Calculated properties

crystal, space group, theory, total spin moment [μB per formula unit]
CoZn6P4, "P-43m, cubic", DFT-r2SCAN, 0.00